Calculated properties

Crystal; Space group; Theory; DMC cohesive energy [eV per atom]
Ba3(PSe4)(PO4); P-1; diffusion Monte Carlo on cohesion (with LDA's fixed nodes); 4.74